Computed values

We ran r²SCAN+rVV10 on F4InO2 (C2/m, monoclinic) and found that its stiffness matrix element C46 is -6.2 GPa. We ran r²SCAN+rVV10 and r²SCAN on GeS4Sn3 (Pm, monoclinic) and found that its stiffness matrix element C11 is 37.7 GPa, its stiffness matrix element C12 is 34.8 GPa, its stiffness matrix element C13 is 17.3 GPa, its stiffness matrix element C22 is 87.1 GPa, its stiffness matrix element C23 is 16.6 GPa and its stiffness matrix element C33 is 51.7 GPa. When AlBa4Sn3 (Pmm2, orthorhombic) is calculated with r2SCAN, the stiffness matrix element C44 is 13.9 GPa, the stiffness matrix element C55 is 12.7 GPa and the stiffness matrix element C66 is 30.0 GPa. When C2PV4Zn (P-6m2, hexagonal) is calculated with r2SCAN, the stiffness matrix element C11 is 376 GPa, the stiffness matrix element C12 is 91.5 GPa, the stiffness matrix element C13 is 114 GPa, the stiffness matrix element C33 is 321 GPa and the stiffness matrix element C44 is 140 GPa. When CMn4NZn2 (P-3m1, trigonal) is calculated with r2SCAN, the stiffness matrix element C11 is 242 GPa, the stiffness matrix element C12 is 48.5 GPa, the stiffness matrix element C13 is 54.3 GPa, the stiffness matrix element C33 is 233 GPa, the stiffness matrix element C44 is 84.3 GPa and the stiffness matrix element C14 is -3.0 GPa. When Ba3I2Si (Fddd, orthorhombic) is calculated with r²SCAN+rVV10, the stiffness matrix element C11 is 37.7 GPa, the stiffness matrix element C12 is 8.2 GPa, the stiffness matrix element C13 is 21.6 GPa, the stiffness matrix element C22 is 50.2 GPa, the stiffness matrix element C23 is 7.4 GPa and the stiffness matrix element C33 is 39.8 GPa. We ran r2SCAN on Al3Sc4 (P6/mmm, hexagonal) and found that its stiffness matrix element C11 is 159 GPa, its stiffness matrix element C12 is 44.0 GPa, its stiffness matrix element C13 is 47.2 GPa, its stiffness matrix element C33 is 103 GPa and its stiffness matrix element C44 is 44.7 GPa. We ran r2SCAN on IrLa4Pd (P2_1/m, monoclinic) (remark: elastically unstable) and found that its stiffness matrix element C46 is -7.3 GPa. We ran r2SCAN on Heusler Ru2TiGa (Fm-3m) and found that its stiffness matrix element C11 is 342 GPa, its stiffness matrix element C12 is 177 GPa and its stiffness matrix element C44 is 111 GPa. We ran r2SCAN on AuBCaPt3 (P6/mmm, hexagonal) and found that its stiffness matrix element C11 is 254 GPa, its stiffness matrix element C12 is 114 GPa, its stiffness matrix element C13 is 106 GPa, its stiffness matrix element C33 is 303 GPa and its stiffness matrix element C44 is 40.6 GPa. We ran r²SCAN+rVV10 on N2S2Sr5 (C2/m, monoclinic) and found that its stiffness matrix element C46 is 5.3 GPa. When AlHfNi6 (P4/mmm, tetragonal) is calculated with r2SCAN, the stiffness matrix element C11 is 288 GPa, the stiffness matrix element C12 is 149 GPa, the stiffness matrix element C13 is 168 GPa, the stiffness matrix element C33 is 266 GPa, the stiffness matrix element C44 is 136 GPa and the stiffness matrix element C66 is 121 GPa. We ran r²SCAN+rVV10 on As3La4S (Cmmm, orthorhombic) and found that its stiffness matrix element C11 is 131 GPa, its stiffness matrix element C12 is 24.6 GPa, its stiffness matrix element C13 is 69.0 GPa, its stiffness matrix element C22 is 177 GPa, its stiffness matrix element C23 is 25.2 GPa and its stiffness matrix element C33 is 133 GPa. When CrF6Ni (R-3, rhombohedral) is calculated with r²SCAN+U, the stiffness matrix element C11 is 74.7 GPa, the stiffness matrix element C12 is -9.3 GPa, the stiffness matrix element C13 is 31.6 GPa, the stiffness matrix element C33 is 111 GPa, the stiffness matrix element C44 is 57.3 GPa and the stiffness matrix element C14 is -24.8 GPa. When Ca2P3Rh3 (Pmmn, orthorhombic) is calculated with r2SCAN, the stiffness matrix element C44 is 75.8 GPa, the stiffness matrix element C55 is 59.5 GPa and the stiffness matrix element C66 is 89.4 GPa. We ran r²SCAN+rVV10 on AuInSb2 (P2/m) and found that its stiffness matrix element C46 is -22.0 GPa.